DFT results

Ga3AlSbPAs2 (space group Pm) was studied in optB88-vdW, where its cell volume equals 196.1 Å³ and its number of atoms in the cell equals 8. Within SevenNet-l3i5 (machine-learned potential), Ru₂SrO₆ (space group P3̄1m, No. 162) is found to have a cell volume (9 atoms) of 126.5 Å³. Within DFT (r2SCAN), W8Hg (space group I4/mmm) is found to have a cell volume (18 atoms) of 294.8 Å³. Within DFT (r2SCAN), Ir₇Fe (space group Fm3̄m, No. 225) is found to have a cell volume (Z = 4) of 449.0 Å³. Within DFT (PBE), Na16TbNi12 (space group I-43m) is found to have a cell volume (58 atoms) of 1112 Å³. Within hybrid DFT (HSE06), NiTaO4 (space group I41md) is found to have a cell volume (24 atoms) of 255.8 Å³. Within PET-OMat-S (machine-learned potential), SnHf₃ (space group Pm3̄n, No. 223) is found to have a cell volume (8 atoms) of 174.7 Å³. Within DFT (PBEsol), Ca₂SrF₆ (space group P3̄m1, No. 164) is found to have a cell volume (9 atoms) of 127.4 Å³. Mo₂ZrWS₈ (space group P6̄m2, No. 187) was studied in rev-vdW-DF2, where its cell volume equals 228.4 Å³ and its number of formula units Z equals 1. Within DFT (r2SCAN), Li₄PO₄F (space group I4̄, No. 82) is found to have a cell volume of 192.4 Å³ and a number of atoms in the cell of 20. TlRbNiF4 (space group I4mm) was studied in DFT (PBEsol), where its cell volume equals 226.3 Å³ and its number of atoms in the cell equals 14. YTaAs (space group I4/mmm) was studied in PET-OMat-S (machine-learned potential), where its cell volume equals 246.5 Å³ and its number of formula units Z equals 4. Within AM05, beta-Cs₂SO₄ is found to have a cell volume of 585.2 Å³, a number of atoms in the cell of 28 and a volume per atom of 20.90 Å³. Within DFT (PBEsol), B₄CO₄ (space group I4̄, No. 82) is found to have a cell volume (Z = 2) of 120.1 Å³. Co₈Mo (space group I4/mmm, No. 139) was studied in PET-OMat-S (machine-learned potential), where its cell volume equals 201.7 Å³ and its number of atoms in the cell equals 18. Within hybrid DFT (HSE06), Ir₅ZrP (space group P4/mmm, No. 123) is found to have a cell volume (7 atoms) of 103.7 Å³. Within DFT (r2SCAN), MoW₄Nb (space group C2/m, No. 12) is found to have a cell volume (12 atoms) of 193.7 Å³. Within SevenNet-0 (machine-learned potential), NbTaAs₂O₁₀ (space group Amm2, No. 38) is found to have a cell volume (28 atoms) of 434.8 Å³. Zr3TiAu4In8 (space group I4/mmm) was studied in DFT (r2SCAN), where its cell volume equals 648.3 Å³, its number of formula units Z equals 2 and its volume per atom equals 20.26 Å³. Hg₂Zn₂SSe₃ (space group R3m, No. 160) was studied in BEEF-vdW, where its cell volume (hexagonal axes, 24 atoms) equals 643.7 Å³. Pt₃NiP₈ (space group R3̄, No. 148) was studied in DFT (r2SCAN), where its cell volume (hexagonal axes) equals 545.4 Å³ and its number of formula units Z equals 3. Within DFT (PBEsol), VTiSr₂O₆ (space group P4/mmm, No. 123) is found to have a cell volume (10 atoms) of 114.6 Å³. MnZr₃Ba₄O₁₂ (space group P4/mmm, No. 123) was studied in PBE+U, where its cell volume (20 atoms) equals 291.8 Å³. Within PET-OMAD-S (machine-learned potential), AlH₃ (space group R3̄c, No. 167) is found to have a cell volume (hexagonal axes) of 193.1 Å³, a number of formula units Z of 6 and a volume per atom of 8.044 Å³.